Calculations on PtGaO$_2$ [R$\bar{3}$m] with DFT (r2SCAN) yield a volume of the conventional unit cell (hexagonal axes, 12 atoms) of 134.4 Å³.
Calculations on AlB2-type ScB$_2$ [P6/mmm] with DFT (r2SCAN) yield a volume of the conventional unit cell (3 atoms) of 30.15 Å³.
Calculations on Mg$_3$ZrAg$_4$ [P4/mmm] with r2SCAN+D3(BJ)-ATM yield a volume of the conventional unit cell of 147.6 Å³ and a number of atoms in the cell of 8.
With vdW-DF3-opt1, we obtain for Ag$_2$In$_2$GeO$_6$ [C2/m] a volume of the conventional unit cell of 318.9 Å³ and a number of atoms in the cell of 22.